Q: What does DFT (LDA) give for ST12 germanium?
A: The unit-cell volume (12 atoms) is 237.1 Å³.

Task: estimate the DFT (r2SCAN) result for Hf3NbO (Pm-3m).
Answer: unit cell volume 87.40 Å³, number of formula units Z 1 and volume per atom 17.48 Å³

Q: What does DFT (r2SCAN) give for Mg5CdS2Se4 (P1)?
A: The unit cell volume is 304.3 Å³ and the number of atoms in the cell is 12.

Q: What does rev-vdW-DF2 give for SiSSe (Cmmm)?
A: The unit cell volume (12 atoms) is 294.0 Å³.